Calculated properties

Within r2SCAN meta-GGA, Fe3Pt4Cu (P4/mmm) is found to have a logarithmic volume derivative of the magnetic moment of 0.41 and a bulk modulus B of 216 GPa.
Within r²SCAN+U, Sr$_2$NiPtO$_6$ (C2/m) is found to have a logarithmic volume derivative of the magnetic moment of 0.01.
Co$_2$AlGe (Fm$\bar{3}$m) was studied in r2SCAN meta-GGA, where its logarithmic volume derivative of the magnetic moment equals 1.16 and its bulk modulus B equals 196 GPa.
ZrTiBi (I4/mmm) was studied in r2SCAN meta-GGA, where its logarithmic volume derivative of the magnetic moment equals 2.15.